First-principles data

r²SCAN+rVV10 gives Sc3YAlN5 in R3m, no. 160 a volume of the unit cell (hexagonal axes) of 339.8 Å³ and a number of atoms in the cell of 30.
Stillinger-Weber (force field) predicts that Hg4Te2SSe in Cm, no. 8 has a volume of the unit cell of 478.3 Å³ and a number of formula units Z of 2.
r2SCAN gives Ni6ZnSn in P-6m2, no. 187 a volume of the unit cell (8 atoms) of 94.88 Å³.
MACE-MPA-0 (machine-learned potential) gives CsKCuBrCl6 in I-4m2, no. 119 a volume of the unit cell of 641.5 Å³, a number of atoms in the cell of 20 and a volume per atom of 32.08 Å³.
r²SCAN+D3(BJ) predicts that Nb2MoTe6 in C2/m, no. 12 has a volume of the unit cell of 478.9 Å³ and a number of formula units Z of 2.
PBEsol gives TaWCu6 in P4/mmm, no. 123 a volume of the unit cell (8 atoms) of 105.0 Å³.
r2SCAN gives GaAlO3 in R3c, no. 161 a volume of the unit cell (hexagonal axes, Z = 6) of 271.2 Å³.
LDA gives Y2InN3 in P-3m1, no. 164 a volume of the unit cell (6 atoms) of 80.18 Å³.
r2SCAN gives Hf2Ni2Be15 in R-3m, no. 166 a volume of the unit cell (hexagonal axes, 57 atoms) of 540.9 Å³.
r2SCAN gives Na4Al2Sc2Te3Se5 in Cm, no. 8 a volume of the unit cell of 782.1 Å³ and a number of formula units Z of 2.
MACE-MPA-0 (machine-learned potential) gives Pb2RuTaO6 in P4/mmm, no. 123 a volume of the unit cell of 134.5 Å³, a number of atoms in the cell of 10 and a volume per atom of 13.45 Å³.
r²SCAN+rVV10 predicts that orthorhombic beryllium silicon nitride has a volume of the unit cell (16 atoms) of 133.0 Å³ and a volume per atom of 8.310 Å³.
r2SCAN predicts that La6Au2N in P2_1/c, no. 14 has a volume of the unit cell (Z = 2) of 535.5 Å³ and a volume per atom of 29.75 Å³.
PET-MAD-S 1.6+D3(BJ) (machine-learned potential) predicts that MgSe (magnesium selenide) in R3m, no. 160 has a volume of the unit cell (hexagonal axes, 18 atoms) of 466.9 Å³ and a volume per atom of 25.94 Å³.
MACE-MPA-0 (machine-learned potential) predicts that Sn3GeO8 in R-3 has a volume of the unit cell (hexagonal axes, 36 atoms) of 388.9 Å³ and a volume per atom of 10.80 Å³.
MACE-MPA-0 (machine-learned potential) gives CoNiGeSi in Pmn2_1, no. 31 a volume of the unit cell (Z = 2) of 100.5 Å³.
r2SCAN predicts that KLiGeF6 in P312, no. 149 has a volume of the unit cell (9 atoms) of 128.8 Å³ and a volume per atom of 14.32 Å³.
LDA gives LaGe5 in Immm, no. 71 a volume of the unit cell of 242.3 Å³, a number of formula units Z of 2 and a volume per atom of 20.19 Å³.
r²SCAN+rVV10 predicts that NaAg2RhCl8 in P-1, no. 2 has a volume of the unit cell (12 atoms) of 275.4 Å³.
r²SCAN+rVV10 gives NbPtTe5 in Cmcm, no. 63 a volume of the unit cell of 787.4 Å³ and a number of atoms in the cell of 28.
PET-MAD-S 1.6 (machine-learned potential) predicts that VRu3 in P63/mmc has a volume of the unit cell (Z = 2) of 107.8 Å³.
r²SCAN+D4 predicts that Ge2S3 in C2, no. 5 has a volume of the unit cell of 501.8 Å³ and a number of formula units Z of 4.
PBEsol gives Co2Ni3 in I4/mmm, no. 139 a volume of the unit cell (Z = 2) of 104.0 Å³ and a volume per atom of 10.40 Å³.
PBEsol predicts that BeGeSb2 in I-42d, no. 122 has a volume of the unit cell (16 atoms) of 398.9 Å³ and a volume per atom of 24.93 Å³.
r2SCAN gives HfSnSe4 in Imma, no. 74 a volume of the unit cell of 644.4 Å³ and a number of formula units Z of 4.
MACE-MPA-0 (machine-learned potential) gives gahnite (zinc aluminate) a volume of the unit cell (Z = 8) of 547.0 Å³.
r2SCAN gives ScCu2Si2 in I4/mmm, no. 139 a volume of the unit cell (10 atoms) of 144.9 Å³.
r²SCANh predicts that Zn32O15Se16S in I-4, no. 82 has a volume of the unit cell of 2130 Å³ and a number of atoms in the cell of 128.
PBEsol predicts that Fe2CoGe in P4/mmm, no. 123 has a volume of the unit cell of 45.26 Å³ and a number of formula units Z of 1.
PET-OMAD-S (machine-learned potential) gives ZnAu3 in Pm-3m a volume of the unit cell of 64.51 Å³, a number of atoms in the cell of 4 and a volume per atom of 16.13 Å³.
optB88-vdW gives TiMo2 in Fd-3m, no. 227 a volume of the unit cell (24 atoms) of 406.5 Å³.
r2SCAN gives ordered ZnS0.25Se0.75 in P4/mmm, no. 123 a volume of the unit cell (8 atoms) of 145.8 Å³.